We ran r²SCAN on Pd2LuCa (space group P4/mmm, No. 123) and found that its hyperbolic window width ΔE is 0.00 eV, its C* (CIE L*C*h) is 20, its L* colour parameter is 83, its CIELAB a* is 3, its yellowness (b*) is 20 and its smallest eigenvalue of the plasma frequency tensor is 5.81 eV.
We ran r²SCAN on Zn5Pt11Pd8 (space group P4/mmm, No. 123) and found that its hyperbolic window width ΔE is 0.00 eV, its C* (CIE L*C*h) is 5, its L* colour parameter is 85, its CIELAB a* is 2, its yellowness (b*) is 4 and its smallest eigenvalue of the plasma frequency tensor is 2.14 eV.
We ran r²SCAN on GaCaSi (space group P6_3/mmc, No. 194) and found that its hyperbolic window width ΔE is 0.14 eV, its C* (CIE L*C*h) is 16, its L* colour parameter is 66, its CIELAB a* is -5, its yellowness (b*) is -15 and its smallest eigenvalue of the plasma frequency tensor is 3.40 eV.
When CuZr2 (space group I4/mmm, No. 139) is calculated with r²SCAN, the hyperbolic window width ΔE is 0.00 eV, the C* (CIE L*C*h) is 6, the L* colour parameter is 81, the CIELAB a* is -2, the yellowness (b*) is -5 and the smallest eigenvalue of the plasma frequency tensor is 3.54 eV.
We ran r²SCAN on GaCaGe (space group P6_3/mmc, No. 194) and found that its hyperbolic window width ΔE is 0.00 eV, its C* (CIE L*C*h) is 2, its L* colour parameter is 77, its CIELAB a* is 1, its yellowness (b*) is 2 and its smallest eigenvalue of the plasma frequency tensor is 1.84 eV.
We ran r²SCAN on ordered CaMg1.5Zn0.5 (space group P6_3/mmc, No. 194) and found that its hyperbolic window width ΔE is 0.00 eV, its C* (CIE L*C*h) is 3, its L* colour parameter is 90, its CIELAB a* is 0.00, its yellowness (b*) is 3 and its smallest eigenvalue of the plasma frequency tensor is 3.84 eV.
We ran r²SCAN on Cd2Mg3Ba (space group P6/mmm, No. 191) and found that its hyperbolic window width ΔE is 0.00 eV, its C* (CIE L*C*h) is 2, its L* colour parameter is 86, its CIELAB a* is 0.00, its yellowness (b*) is 2 and its smallest eigenvalue of the plasma frequency tensor is 4.58 eV.
When Heusler InZrPd2 is calculated with r²SCAN, the hyperbolic window width ΔE is 0.00 eV, the C* (CIE L*C*h) is 6, the L* colour parameter is 69, the CIELAB a* is -4, the yellowness (b*) is 4 and the smallest eigenvalue of the plasma frequency tensor is 4.37 eV.
We ran r²SCAN on columbium carbide (space group P6_3/mmc, No. 194) and found that its hyperbolic window width ΔE is 0.00 eV, its C* (CIE L*C*h) is 1, its L* colour parameter is 74, its CIELAB a* is 0.00, its yellowness (b*) is -1 and its smallest eigenvalue of the plasma frequency tensor is 4.04 eV.
When L21 VFe2Si is calculated with r²SCAN, the hyperbolic window width ΔE is 0.04 eV, the C* (CIE L*C*h) is 4, the L* colour parameter is 80, the CIELAB a* is 0.00, the yellowness (b*) is -4 and the smallest eigenvalue of the plasma frequency tensor is 2.24 eV.
We ran r2SCAN+rVV10 on ZnBaSb8 (space group P4/nmm, No. 129) and found that its hyperbolic window width ΔE is 0.74 eV, its C* (CIE L*C*h) is 10, its L* colour parameter is 94, its CIELAB a* is -3, its yellowness (b*) is 10 and its smallest eigenvalue of the plasma frequency tensor is 1.06 eV.
When TiRhGa (space group F-43m) is calculated with r²SCAN, the hyperbolic window width ΔE is 0.00 eV, the C* (CIE L*C*h) is 10, the L* colour parameter is 79, the CIELAB a* is 1, the yellowness (b*) is 9 and the smallest eigenvalue of the plasma frequency tensor is 3.90 eV.
We ran r²SCAN on ordered Ca2Mg0.5Hg2.5 (space group P4/mmm, No. 123) and found that its hyperbolic window width ΔE is 0.00 eV, its C* (CIE L*C*h) is 16, its L* colour parameter is 88, its CIELAB a* is 1, its yellowness (b*) is 16 and its smallest eigenvalue of the plasma frequency tensor is 5.97 eV.
When Hg2Hf3B4 (space group P-6m2, No. 187) is calculated with r2SCAN+rVV10, the hyperbolic window width ΔE is 0.00 eV, the C* (CIE L*C*h) is 3, the L* colour parameter is 78, the CIELAB a* is 0.00, the yellowness (b*) is 3 and the smallest eigenvalue of the plasma frequency tensor is 1.61 eV.
When Sn3Ba (space group P6_3/mmc, No. 194) is calculated with r²SCAN, the hyperbolic window width ΔE is 0.55 eV, the C* (CIE L*C*h) is 4, the L* colour parameter is 81, the CIELAB a* is 4, the yellowness (b*) is -2 and the smallest eigenvalue of the plasma frequency tensor is 2.67 eV.
When BaCdGe (space group P63/mmc) is calculated with r²SCAN, the hyperbolic window width ΔE is 0.00 eV, the C* (CIE L*C*h) is 9, the L* colour parameter is 73, the CIELAB a* is 5, the yellowness (b*) is 8 and the solar absorptance of a flat surface is 53 %.
We ran r²SCAN on AgMg2Ge (space group Fm-3m, No. 225) and found that its hyperbolic window width ΔE is 0.00 eV, its C* (CIE L*C*h) is 2, its L* colour parameter is 88, its CIELAB a* is 1, its yellowness (b*) is 2 and its smallest eigenvalue of the plasma frequency tensor is 7.48 eV.
When In7Nb2C (space group R-3m, No. 166) is calculated with r²SCAN, the hyperbolic window width ΔE is 0.00 eV, the C* (CIE L*C*h) is 0.00, the L* colour parameter is 92, the CIELAB a* is 0.00, the yellowness (b*) is 0.00 and the smallest eigenvalue of the plasma frequency tensor is 3.60 eV.
We ran r²SCAN on PtNaGe (space group Pnma, No. 62) and found that its hyperbolic window width ΔE is 0.00 eV, its C* (CIE L*C*h) is 7, its L* colour parameter is 81, its CIELAB a* is -4, its yellowness (b*) is 5 and its smallest eigenvalue of the plasma frequency tensor is 3.87 eV.
When CaMg6ZrB4 (space group P3m1) is calculated with r²SCAN, the hyperbolic window width ΔE is 0.00 eV, the C* (CIE L*C*h) is 2, the L* colour parameter is 89, the CIELAB a* is -1, the yellowness (b*) is 2 and the smallest eigenvalue of the plasma frequency tensor is 1.43 eV.
We ran r²SCAN on milotaite (PdSbSe) and found that its hyperbolic window width ΔE is 0.00 eV, its C* (CIE L*C*h) is 5, its L* colour parameter is 73, its CIELAB a* is 3, its yellowness (b*) is -4 and its smallest eigenvalue of the plasma frequency tensor is 2.91 eV.
When Li5Sr4Mg11P4 (space group P4/nmm) is calculated with r²SCAN, the hyperbolic window width ΔE is 0.11 eV, the C* (CIE L*C*h) is 21, the L* colour parameter is 87, the CIELAB a* is -1, the yellowness (b*) is 21 and the smallest eigenvalue of the plasma frequency tensor is 0.00 eV.
When BaIn4Sn4 (space group I4/mmm) is calculated with r2SCAN+rVV10, the hyperbolic window width ΔE is 0.00 eV, the C* (CIE L*C*h) is 2, the L* colour parameter is 88, the CIELAB a* is -1, the yellowness (b*) is -1 and the smallest eigenvalue of the plasma frequency tensor is 2.56 eV.
When NbW2MoS8 (space group Pmm2) is calculated with r²SCAN, the hyperbolic window width ΔE is 0.19 eV, the C* (CIE L*C*h) is 7, the L* colour parameter is 66, the CIELAB a* is 1, the yellowness (b*) is -7 and the smallest eigenvalue of the plasma frequency tensor is 0.96 eV.
When InHf3C (space group Pm-3m, No. 221) is calculated with r²SCAN, the hyperbolic window width ΔE is 0.00 eV, the C* (CIE L*C*h) is 11, the L* colour parameter is 73, the CIELAB a* is -1, the yellowness (b*) is -11 and the smallest eigenvalue of the plasma frequency tensor is 3.48 eV.
When SnInCdY (space group Pmmm, No. 47) is calculated with r²SCAN, the hyperbolic window width ΔE is 0.00 eV, the C* (CIE L*C*h) is 2, the L* colour parameter is 85, the CIELAB a* is 2, the yellowness (b*) is 1 and the smallest eigenvalue of the plasma frequency tensor is 5.92 eV.
When IrZr2 (space group I4/mcm, No. 140) is calculated with r2SCAN+rVV10, the hyperbolic window width ΔE is 0.00 eV, the C* (CIE L*C*h) is 4, the L* colour parameter is 79, the CIELAB a* is -2, the yellowness (b*) is 3 and the smallest eigenvalue of the plasma frequency tensor is 3.46 eV.
We ran r²SCAN on Pt6Si (space group P4/mmm, No. 123) and found that its hyperbolic window width ΔE is 0.00 eV, its C* (CIE L*C*h) is 7, its L* colour parameter is 83, its CIELAB a* is -1, its yellowness (b*) is 7 and its smallest eigenvalue of the plasma frequency tensor is 4.57 eV.
We ran r²SCAN on NiCu4Zn (space group Cmmm) and found that its hyperbolic window width ΔE is 0.00 eV, its C* (CIE L*C*h) is 5, its L* colour parameter is 85, its CIELAB a* is 0.00, its yellowness (b*) is 5 and its smallest eigenvalue of the plasma frequency tensor is 6.62 eV.
We ran r²SCAN on GaPt2Mg (space group P4/mmm, No. 123) and found that its hyperbolic window width ΔE is 0.00 eV, its C* (CIE L*C*h) is 5, its L* colour parameter is 77, its CIELAB a* is 4, its yellowness (b*) is 3 and its smallest eigenvalue of the plasma frequency tensor is 6.07 eV.
When Cd2Pd2Sr (space group I4/mmm, No. 139) is calculated with r²SCAN, the hyperbolic window width ΔE is 0.00 eV, the C* (CIE L*C*h) is 8, the L* colour parameter is 82, the CIELAB a* is 1, the yellowness (b*) is 8 and the smallest eigenvalue of the plasma frequency tensor is 4.34 eV.
We ran r²SCAN on Rh3Ti (space group Pm-3m, No. 221) and found that its hyperbolic window width ΔE is 0.00 eV, its C* (CIE L*C*h) is 6, its L* colour parameter is 84, its CIELAB a* is 4, its yellowness (b*) is -5 and its smallest eigenvalue of the plasma frequency tensor is 6.19 eV.